First-principles data

* monoclinic As1 Ca4 I1 Se2 (P2/m, No. 10): r2SCAN+rVV10 volume of the conventional unit cell (Z = 1) 221.5 Å³
* In4AsSb3 (C2/m): r²SCAN volume of the conventional unit cell 430.3 Å³, number of atoms in the cell 16, volume per atom 26.89 Å³
* tetragonal Nd1 Sb1 Sc1 (I4/mmm, No. 139): GGA-PBE cell volume 330.6 Å³, number of formula units Z 4
* Sc6Sn2O (P-3m1): r²SCAN cell volume V 179.3 Å³, number of formula units Z 1
* V2SiO5 (P-1): HSE cell volume V 332.5 Å³, number of atoms in the cell 32
* tetragonal In1 Mg4 Pd1 (I4/mcm, No. 140): r²SCAN volume of the conventional unit cell (24 atoms) 511.0 Å³
* LiBa2NS (P4/mmm): PET-OMat-S (machine-learned potential) unit cell volume (5 atoms) 123.4 Å³
* AgCd (Pm-3m): revPBE volume of the conventional unit cell 40.12 Å³, number of formula units Z 1
* SrO2 (Pa-3): r²SCAN unit cell volume (Z = 4) 190.6 Å³, volume per atom 15.88 Å³
* trigonal C3 Si1 (P3m1, No. 156): PET-MAD-S 1.6 (machine-learned potential) unit cell volume 32.20 Å³, number of formula units Z 1
* tetragonal LaOBiS₂: LDA unit cell volume (10 atoms) 219.2 Å³, volume per atom 21.92 Å³
* rhombohedral Lu1 O3 Sc1 (R3̄c, No. 167): GGA-PBEsol volume of the unit cell (hexagonal axes, 30 atoms) 396.4 Å³